DFT results

HSE gives melt-quenched amorphous As₄₆S₅₄ (remark: a learned potential made the glass) a calculated gap without tail states of 2.546 eV.